Computed values

At the r²SCAN level, Sc8MnZn2 (C2/m, monoclinic) shows an atomic volume of 21.4 A^3/atom.
According to r²SCAN, Y2Ni3Zn (P63/mmc, hexagonal) has an atomic volume of 15.9 A^3/atom.
At the r2SCAN+U level, MnTiTaO6 (P42nm, tetragonal) shows an atomic volume of 10.9 A^3/atom.
According to r²SCAN, Sr6AlGaO2 (P4/mmm, tetragonal) (ordered P4/mmm structure with 67% unlike-atom pairs) has an atomic volume of 27.2 A^3/atom.
According to r2SCAN+U, SrMnO2I (Cmcm) has an atomic volume of 21.6 A^3/atom.
According to r2SCAN+rVV10, BaPdAuBi2 (P21/m, monoclinic) has an atomic volume of 27.3 A^3/atom.
According to r2SCAN+rVV10, vacancy-ordered double perovskite Rb2SnBr6 has an atomic volume of 33.0 A^3/atom.
According to GGA-PBEsol, Rb2InAlS4 (P2/m, monoclinic) has an atomic volume of 23.1 A^3/atom.
According to r2SCAN+rVV10, HfSnO4 (Pca21, orthorhombic) has an atomic volume of 11.0 A^3/atom.
According to HISS+SOC, CaRhSiN (P4/nmm, tetragonal) has an atomic volume of 15.5 A^3/atom.
At the GGA-PBEsol level, tetragonal SrHfO3 shows an atomic volume of 13.5 A^3/atom.
At the GGA-PBEsol level, Y3Co2Sn3 (C2/m, monoclinic) shows an atomic volume of 21.6 A^3/atom.
According to PET-OMat-S (machine-learned potential), MgCu2PbTe4 (I-42m, tetragonal) has an atomic volume of 31.5 A^3/atom.
According to GGA-PBEsol, AgCuIn2S4 (Fmm2) has an atomic volume of 22.2 A^3/atom.
At the GGA-PBEsol level, Rb2ZrCl2Br4 (C2/m, monoclinic) (+2% uniaxial deformation along [010]) shows an atomic volume of 31.9 A^3/atom.
At the HSE level, BaCaTe2 (P4/mmm) shows an atomic volume of 38.6 A^3/atom.